Simulation summary

## SrMgSi [Pnma]
optPBE-vdW results
conventional cell volume: 305.9 Å³
number of formula units Z: 4